First-principles data

We ran HSE06 on C12H12O3 (space group #2) and found that its calculated band gap is 3.0 eV.
When K4HgPu3O12 (space group #2) is calculated with r2SCAN+U, the ΔHf is -2.3 eV per atom.
When the (310) surface of tetragonal Mo5Si3 (space group I4/mcm) is calculated with r2SCAN, the surface energy σ is 2.7 J/m².
We ran r2SCAN with HSE06 band edges on As_Se in Ag3PSe4 (space group #31) (4b site (0.23, 0.64, 0.5)) (remark: further charges may be stable) and found that its zero-phonon line for hole capture in charge state -1 is 0.82 eV, its dFC (hole capture, initial charge state -1) is 0.15 eV, its average vibrational quantum for hole capture by a center of charge -1 is 32 meV, its ΔEb (classical, nonradiative hole capture, q = -1) is 0.72 eV, its PL peak position for radiative hole capture by the -1 charge state is 0.67 eV and its 300 K emission peak width (FWHM) for capture of a VBM hole by the -1 charge state is 0.22 eV.
When BaTaRuAs2 (space group I-4m2) is calculated with r2SCAN, the avg. Bader charge (Ba) is 1.32 e, the avg. Bader charge (Ta) is 1.36 e, the avg. Bader charge (Ru) is -0.49 e and the avg. Bader charge (As) is -1.10 e.
When Li2Be2O3 (space group #15) is calculated with HSE06, the calculated minimum direct band gap is 8.47 eV and the calculated band gap including spin-orbit coupling is 8.47 eV.
When Nb_Hf in Hf7ZrO16 (space group #2) (2i Wyckoff site with reduced coordinates (0.33, 0.09, 0.97)) is calculated with r2SCAN with HSE06 band edges, the (0/1-) CTL above the VBM is 4.23 eV.
When Cr2O3 (10-11) (R-3c) on LiTa3O8 (010) (C2/c) is calculated with r2SCAN+rVV10 with HSE06 band edges, the ΔEv (Cr2O3 relative to LiTa3O8) is 0.75 eV and the ΔEc (Cr2O3 relative to LiTa3O8) is 0.39 eV.
We ran r2SCAN on MgNiSn2 (space group #65) and found that its abs. cross section per particle volume (small sphere in water, 400–700 nm) is 11 μm²/μm³ and its abs. cross section per particle volume (small sphere in water, 700–1350 nm) is 5.2 μm²/μm³.
We ran r2SCAN on ZrFeCo4 (space group #216) and found that its cell volume per atom is 13 Å^3/atom.
We ran r2SCAN on Pd4AuZn3 (space group P4/mmm) and found that its calculated band gap is 0.0 eV.
When Cu2AuInS4 (space group #121) is calculated with r2SCAN, the D(EF) is 0.71 per eV per atom.
We ran HSE06 on Ca6GaN5 (space group P63/mcm) and found that its calculated minimum direct band gap is 1.81 eV and its calculated band gap including spin-orbit coupling is 1.63 eV.
When glassy Sb27S73 is calculated with r2SCAN+rVV10 (remark: a learned potential made the glass; this method failed its lab check; its conductivities tend to be low), the Allen–Feldman (AF) thermal conductivity at T = 300 K is 0.172 W/m·K and the thermal diffusivity (300 K) is 0.124 mm²/s.
We ran r2SCAN on Hf2RuN3 (space group #71) and found that its average DOS within approximately ±0.2 eV of the Fermi level is 0.229 states/eV per atom.
We ran r2SCAN on CaLa2Ir9 (space group R-3m) and found that its nearest-neighbour Ir–Ir distance is 2.58 Å, its minimum calcium–iridium bond distance d_min is 3.09 Å and its minimum lanthanum–iridium bond distance d_min is 3.10 Å.
We ran r2SCAN+rVV10 on La8Sn3Bi3 (space group #5) and found that its volume magnetization μ0M is 0.061 T and its P(EF) is 36 %.
When Fe3IrP2 (space group #26) is calculated with r2SCAN, the Drude plasma energy ħΩ_p is 0.81 eV, the Fermi velocity vF (rms) is 1.24 ×10⁵ m/s, the bulk resistivity × electron mean free path is 99.6 ×10⁻¹⁶ Ω m², the ωp,min is 0.74 eV, the largest principal plasma frequency is 0.92 eV and the figure of merit ρλ along the optimal transport axis is 84.1 ×10⁻¹⁶ Ω m².
We ran HSE06 on neutral Va_S (site 4 of 4) in Zn7S4Se3 (space group #8) (supercell of 28 atoms) and found that its average displacement of first-nearest-neighbor atoms away from the defect site is -0.177 Å and its max. displacement of host atoms is 0.661 Å.
We ran r2SCAN on a (10-10)-oriented ZrCuAl surface (space group #189) (d_slab = 17.0 Å) and found that its calculated band gap is 0.0 eV.
We ran r2SCAN + SOC on In2GeIBrCl2 (space group #107) and found that its r2SCAN Eg w/ SOC is 1.44 eV.
We ran HSE06 on H_i in Mg2CdSe3 (space group #9) and found that its (1+/1-) CTL above the VBM is 1.93 eV and its (1+/1-) CTL below the CBM is 0.96 eV.
When RhCu3H (space group #156) is calculated with LDA, the magnetic moment is 0.0 μB per atom.
When SrCa2WN4 (space group #31) is calculated with r2SCAN, the density-of-states mass of conduction electrons is 1.4 m_e, the effective density of states in the conduction band at 300 K is 4.2e+19 per cm³, the energy distance from the lowest conduction band to the next is 0.06 eV, the effective mass (holes) is 2.9 m_e, the mdh* is 3.3 m_e and the 300 K effective density of valence-band states NV is 1.5e+20 per cm³.
When K3LiSi4 (space group Pnma) is calculated with r2SCAN, the optical dielectric constant is 5.74, the ε0 − ε∞ is 5.56, the index of refraction is 2.39, the birefringence is 0.205, the R (below Eg) is 0.169 and the electronic polarizability αe is 33.3 Å³ per formula unit.
When a (100)-oriented K4SrU3O12 surface (space group #229) (terminated by a half-occupied layer of K4O2 over O, from the bulk band edges) is calculated with r2SCAN, the VBM depth below vacuum is 4.2 eV.
We ran r2SCAN on Ba2PdPtO6 (space group #164) and found that its E_hull is 32 meV atom⁻¹, its atomization energy per atom is 4.76 eV per atom, its density ρ is 7.42 g/cm³ and its formation energy E_f calculated with spin–orbit coupling (SOC) is -1.678 eV per atom.
We ran r2SCAN on WMnNiAl (space group #216) (+4.5% shear, axes [001] and [110]) and found that its minimum optical phonon frequency ω_min at the Γ point (imaginary modes negative) is 174.1 cm⁻¹.
We ran r2SCAN on YSc5Ga6 (space group #71) and found that its (ρλ)_max (worst transport axis) is 21.4 ×10⁻¹⁶ Ω m².
We ran r2SCAN+D3(BJ) on AgAl2O3I (space group #8) (remark: doubtful: it includes the strain energy of another functional's geometry) and found that its ΔHf is -2.1 eV per atom.
We ran r2SCAN on Sr3Ga3Ge2SbO14 (space group #150) and found that its CBM effective mass is 0.40 m_e.
We ran r2SCAN and r2SCAN+rVV10 on LiBaSb (space group P63/mmc) and found that its maximum polar LO phonon wavenumber is 348 cm⁻¹.